r²SCAN with HSE06 band edges gives Sr on Cu's site in SrCu2GeS4 (space group P3221) (in the growth that favours it most) (remark: further charges may be stable) a ΔEf(q = +1) with the Fermi energy at the VBM of 1.00 eV and a ΔEf(q = -1) with the Fermi energy at the VBM of 4.60 eV.

BLYP predicts that Co2FeNi6 (space group C2/m) has a computed energy gap of 0.00 eV.

SOGGA predicts that the (110) surface plane of Nb3Cr (space group Fm-3m) (11.2 Å film) has a γ_surf of 2.61 J m-2.

r2SCAN gives BaMg2PtAg (space group I4mm) a C11 of 73.6 GPa, a C12 of 31.8 GPa, a C13 of 41.1 GPa, a C33 of 73.5 GPa, a C44 of 20.4 GPa and a C66 of 21.1 GPa.

HSE06 predicts that Ga3Al2P2Sb3 (space group R3m) (+1% biaxial strain in the (0001) plane, other dimensions held) has a lowest zone-center optical phonon frequency (negative if imaginary) of 39.09 cm⁻¹.

r²SCAN+rVV10 predicts that 1L-arsenene contacted by TiN (100) has an energy per unit area to separate the interface into unrelaxed slabs of 0.855 J m-2, an interlayer spacing at the contact of 2.804 angstrom, a work function Φ of the contact of 2.870 eV and a vacuum level (VL) shift due to the added sheet of 0.946 eV.

r2SCAN predicts that HgBeSe2 (space group I-42d) has a cell volume per atom of 22.4 Å^3/atom.

r²SCAN+rVV10 gives a film of tetragonal MnIr (112) on perovskite GdGaO3 (100) (remark: this method failed a lab check: work of separation) a work of separation (WoS) of 2.16 J m-2.

isotropic Eliashberg theory in r²SCAN gives Ti3VC4 (space group Cmmm) a superconducting transition temperature from isotropic Eliashberg theory of 2.7 K.

HSE06 gives Be_Ga–Va_Ga in monoclinic Ga2O3 (remark: Be_Ga–v_Ga(+1) can rearrange into a lower defect; a lower state of Be_Ga–v_Ga(+1) may be missing; Be_Ga–v_Ga can rearrange into a lower defect; shallow levels aren't counted) a maximum stable defect charge q of 1 e.

r2SCAN predicts that Hf2CrFe3 (space group R-3m) has an occupation n_5d per Hf atom of 3.2, a band center ε_5d − EF of occupied Hf states of -2.19 eV, an occupation n_3d per Cr atom of 5.2, a band center ε_3d − EF of occupied Cr states of -1.96 eV, an occupation n_3d per Fe atom of 6.7 and a band center ε_3d − EF of occupied Fe states of -2.50 eV.

HSE06 gives Ca2LaTaO6 (space group C2/m) a formation energy from the elements of -3.17 eV per atom.

r2SCAN gives Ti2NbSi (space group P4_2/n) a bulk modulus K of 156 GPa.

r²SCAN+rVV10 predicts that NaTlLaCl5 (space group C2/c) has an occupation n_6s per Tl atom of 2.0, a normalized first moment of the occupied Tl 6s projected density of states about the VBM of -2.67 eV, an occupation n_6p per Tl atom of 0.7, an occupation n_5d per La atom of 1.5, an occupation n_4f per La atom of 0.2 and a normalized first moment of the occupied La 4f projected density of states about the VBM of -1.14 eV.

r2SCAN gives Na3AuCo4O8 (space group Imm2) a CBM effective mass of 0.98 m₀.

r2SCAN gives Sr3GaN3 (space group Pnma) a closest Ga–N contact distance of 1.96 angstrom and a closest Sr–N contact distance of 2.50 angstrom.

LDA predicts that SiSeH2 (space group Cm) (on the lattice of SiSH2) has a computed direct gap Eg,dir of 2.119 eV.

rev-vdW-DF2 predicts that LuMoN3 (space group Ama2) has a directionally averaged hole effective mass (harmonic mean) of 0.752 m₀.

r2SCAN gives Sc2PtZn (space group P4/mmm) a mean Bader atomic volume of scandium of 11.0 Å^3, a mean Bader atomic volume of platinum of 28.5 Å^3 and a mean Bader atomic volume of zinc of 21.1 Å^3.

r2SCAN predicts that LaTiPt2Cu (space group I-4m2) has a wavelength of the dip in reflectivity of 630 nm and a reflectivity at the dip of 48 %.

HSE06 predicts that a Va_F center in KBOF2 (space group P2_1/c) (site 4e at 0.49 0.65 0.07) (remark: further charges may be stable) has a trap level Et − Ev (+1/0) of 6.04 eV, a trap depth Ec − Et (+1/0) of 2.07 eV, a trap level Et − Ev (0/−1) of 7.10 eV and a trap depth Ec − Et (0/−1) of 1.01 eV.

r2SCAN predicts that Ba2CaWN4 (space group Pbca) has an electron effective mass along [100] of 0.68 m₀, an electron effective mass me* along the c direction of 1.1 m₀ and an effective mass of electrons along the crystallographic b axis of 4.7 m₀.

r2SCAN gives CaMgAg2Al2 (space group P-3m1) an elastic shear modulus of 33.0 GPa, a Young's modulus E of 83.3 GPa, a Poisson's coefficient ν of 0.26, a ρ of 4.42 g/cc, a bulk modulus under hydrostatic loading of 53.9 GPa and a universal anisotropy of 0.66.

LDA predicts that Ni3Zn (space group Pm-3m) (on the lattice of Ni3Al) has an average DOS within approximately ±0.2 eV of the Fermi level of 1.174 states/eV per atom, a mean Fermi velocity ⟨vF⟩ of 2.259 10⁵ m/s, a spin polarization ratio near the Fermi energy of -31.52 % and a largest local magnetic moment (spin contribution) of 0.401 μB.